r²SCAN gives Zn2MnO3 (Pmc21, #26) a net magnetization of 0.00 μB/atom.
AM05 gives Mn2In3 (P4/m, #83) (remark: not the ground state) a net magnetization of 1.46 μB/atom.
r²SCAN predicts that O3-LiNiO2 (P = 2 GPa) has a net magnetization of 0.25 μB/atom.
r2SCAN+rVV10 predicts that CsCuPuCl6 (C2, #5) has a net magnetization of 0.44 μB/atom.
r2SCANh gives KNbS5 (P21/c) a net magnetization of 0.00 μB/atom.
r2SCAN+U gives Au3Cr7O12 (P63/mcm, #193) (remark: the magnetic order is undecided) a net magnetization of 0.00 μB/atom.
r2SCAN+rVV10 predicts that Cs3NbBr7 (Cm, #8) has a net magnetization of 0.09 μB/atom.
r2SCAN+U predicts that AgHgNiF6 (C2/c, #15) has a net magnetization of 0.00 μB/atom.
r²SCAN gives Nb2Mn3Ge (P63/mmc, #194) a net magnetization of 0.72 μB/atom.
r²SCAN gives Ta2Co3Ir3 (Pmmm, #47) a net magnetization of 0.00 μB/atom.
r2SCAN0 gives BaMn2As2 (I4/mmm, #139) (remark: in its own antiferromagnetic order) a net magnetization of 0.00 μB/atom.
r²SCAN predicts that Zn5N3 (P-31m, #162) has a net magnetization of 0.00 μB/atom.